Simulation summary

Task: estimate the r2SCAN+rVV10 result for NiTiB$_6$N$_6$F$_6$ (space group P-3, trigonal).
Answer: net moment per formula unit 0.01 μB